{"formula": "PtNiTa6", "sg": "Pm-3", "xc": "DFT (PBEsol)", "volume of the unit cell (Z = 1) [Å³]": 131.8}
{"formula": "ordered Mg0.2Zn0.8Se", "sg": "I-4m2", "xc": "PET-MAD-S 1.6 (machine-learned potential)", "cell volume [Å³]": 468.2, "number of atoms in the cell": 20}
{"formula": "RuOsTi2Hf4", "sg": "P4/mmm", "xc": "DFT (PBEsol)", "unit cell volume [Å³]": 143.2, "number of formula units Z": 1}
{"formula": "Pt6CoMgO12", "sg": "Pmmm", "xc": "r2SCAN+U", "unit cell volume [Å³]": 223.8, "number of formula units Z": 1, "volume per atom [Å³]": 11.19}
{"formula": "TiMo2SnSe8", "sg": "C2/m", "xc": "SevenNet-0 (machine-learned potential)", "unit cell volume [Å³]": 558.5, "number of formula units Z": 2}
{"formula": "GaCo", "sg": "P213", "xc": "DFT (PBEsol)", "cell volume [Å³]": 95.52, "number of atoms in the cell": 8}
{"formula": "Y2Cu4Bi5", "sg": "I4/mmm", "xc": "PET-OMAD-S (machine-learned potential)", "unit-cell volume [Å³]": 494.8, "number of atoms in the cell": 22}
{"formula": "hcp yttrium", "xc": "DFT (PBEsol)", "cell volume V (2 atoms) [Å³]": 62.55}